First-principles data

At the SevenNet-0 (machine-learned potential) level, trigonal Te (P3121) (remark: doubtful: it relaxed to a cell whose proportions differ from the given one's by over 8%) shows a unit cell volume (3 atoms) of 99.18 Å³. According to rMS-RPBEl, orthorhombic Bi1 F1 Nb1 O7 Ta1 (Amm2, orthorhombic) has a unit cell volume of 287.3 Å³ and a number of formula units Z of 2.